DFT results

NaSnC$_3$ (P$\bar{3}$m1); r²SCAN+rVV10; net magnetic moment 0.00 μB/formula unit
Mn$_4$NiIn$_5$ (P4/mmm); LAK (remark: another spin order may be lower); net magnetic moment 14.97 μB/formula unit
K2VCl6 (I4/mmm); r²SCAN+U (remark: the magnetic order is undecided); net magnetic moment 1.00 μB/formula unit
NaTlS$_3$ (Cm); r²SCAN+rVV10; net magnetic moment 0.00 μB/formula unit
1T-Lu$_2$CCl$_2$ (P$\bar{3}$m1); r²SCAN+rVV10; net magnetic moment 0.00 μB/formula unit
Mg$_9$Be (Pmmn); DFT (r2SCAN); net magnetic moment 0.00 μB/formula unit
Ga2Al4O9 (P-3c1); DFT (r2SCAN); net magnetic moment 0.00 μB/formula unit
Li$_2$FeAlO$_4$ (Pmn2$_1$); DFT-PBEsol (remark: other calculations of this phase find no net moment); net magnetic moment 5.00 μB/formula unit
Ti$_3$TaC$_3$Cl$_2$ (P3m1); r²SCAN+rVV10; net magnetic moment 0.00 μB/formula unit
TiCoNi$_2$Ge$_2$ (P4mm); PBEsol+SOC (remark: another spin order may be lower); net magnetic moment 1.99 μB/formula unit
LaNiO4 (P-1); TASK (remark: other calculations of this phase find no net moment); net magnetic moment 1.00 μB/formula unit
Li$_3$Cd$_3$Sn (R$\bar{3}$m); DFT (r2SCAN); net magnetic moment 0.00 μB/formula unit
LaCuH$_6$ (R$\bar{3}$m); DFT (r2SCAN); net magnetic moment 0.00 μB/formula unit
Nb4ZnIn2C2 (R3m); DFT (r2SCAN); net magnetic moment 0.00 μB/formula unit
Ca$_3$PdGe$_3$ (Cmcm); DFT (r2SCAN); net magnetic moment 0.00 μB/formula unit
CsKPd (P-62m); DFT-PBE; net magnetic moment 0.00 μB/formula unit